DFT results

Within r²SCAN+rVV10, triclinic V2MoO8 [#2] is found to have a shear modulus of 32 GPa and a Young's modulus of 77 GPa.
hexagonal ZrTi2N [#194] was studied in DFT (r2SCAN), where its formation energy equals -0.99 eV per atom.
Within DFT (r2SCAN), monoclinic Ag2NiCr2S6 [#12] is found to have a mean spins with what they induce (Cr) of 2.89 μB.
orthorhombic KCu2Ga3 [#63] was studied in DFT (r2SCAN), where its shear modulus equals 34 GPa and its Young's modulus equals 88 GPa.